DFT results

Crystal & Space group & Theory & Worst-axis ρ$_{0λ}$ [×10⁻¹⁶ Ω m²] \\
\hline
Co$_{3}$Mn$_{4}$Sc$_{2}$C$_{3}$ & C2/c, monoclinic & DFT-r2SCAN & 165 \\